Calculated properties

| Formula | Space group | System | Theory | Remark | Result |
|---|---|---|---|---|---|
| GaPb₂NaBr₆ | R3 | - | r2SCAN+rVV10 | - | in-plane electron effective mass m*ab 1.1 m₀; conduction-band effective mass along c 1.0 m₀ |
| C₁₀H₁₀Cd₂N₄O₁₀ | P2₁/c | - | r2SCAN+rVV10 | - | EFG tensor eigenvalue Vzz for Cd -4.12 ×10²¹ V/m²; (Vxx − Vyy)/Vzz at the Cd site 0.81 |
| SrSnS2 | Cm | electrons | r2SCAN + SOC | The undoped crystal's own electrons and holes change the coefficient by 10 μV/K or more up to 10¹⁸ per cm³ at 900 K, and the second set's often at heavier doping and lower temperature too. Those values hang on the gap, and on giving electrons and holes the same relaxation time. r2SCAN usually makes a gap too narrow. HSE06 gives these bands a gap of 0.82 eV | thermoelectric power at 600 K and a carrier density of 1e+18 cm⁻³ -477 μV K⁻¹; thermoelectric power at 600 K and a carrier density of 1e+19 cm⁻³ -284 μV K⁻¹; thermoelectric power at 600 K and a carrier density of 1e+20 cm⁻³ -117 μV K⁻¹ |
| Rb2TeBr2Cl4 | I4/m | - | r2SCAN+rVV10 shifted to the HSE06 gap | - | long-wavelength index of refraction 2.06; clamped-ion dielectric permittivity ε(∞) 4.23; optical constant n at 589 nm 2.19; Δn(λ → ∞) 0.157; birefringence at 589 nm 0.241; Abbe number (νd) 8.9 |
| In₃Ir₂NiY₃ | P6̄2m | - | r²SCAN | - | ratio of absorption cross-section to particle volume for a small sphere suspended in water at wavelengths of 400 to 700 nm 16 μm²/μm³; ratio of absorption cross-section to particle volume for a small sphere suspended in water at wavelengths of 700 to 1350 nm 5.6 μm²/μm³ |
| GaRa₃N₃ | P2₁/c | - | r²SCAN | - | largest principal value of the r2SCAN BTE lattice thermal conductivity tensor at 300 K 1.30 W/mK |
| CaSr₄Ba₇ | C2/m | - | r²SCAN | - | K0 10 GPa |
| cubic lead(II) zirconate | - | - | r²SCAN | - | average Bader volume of Pb 21.3 Å^3; average Bader volume of Zr 9.6 Å^3; average Bader volume of O 13.7 Å^3 |